First-principles data

Ba1 Ga2 Rh3 (No. 191) by DFT-r2SCAN => unit cell volume (6 atoms) 109.9 Å³
Cd1 In1 Sc2 (No. 225) by DFT-PBEsol => conventional cell volume 339.9 Å³, number of formula units Z 4
Ag1 Br5 K4 (No. 166) by r2SCAN+rVV10 => volume of the unit cell (hexagonal axes) 962.1 Å³, number of formula units Z 3
RbY3S4 (P63/mmc) by DFT-r2SCAN => volume of the conventional unit cell (16 atoms) 384.3 Å³
Cd1 S4 Zn3 (No. 38) by SevenNet-l3i5 (machine-learned potential) => unit cell volume 363.9 Å³, number of formula units Z 2
Ca2 H6 Os1 (No. 225) by DFT-PBEsol => cell volume V 365.1 Å³, number of formula units Z 4
CoVO(PO4) (C2/c) by DFT-PBEsol => unit cell volume (Z = 4) 342.1 Å³
La1 Si3 V1 (No. 194) by DFT-r2SCAN => volume of the conventional unit cell 183.1 Å³, number of atoms in the cell 10, volume per atom 18.31 Å³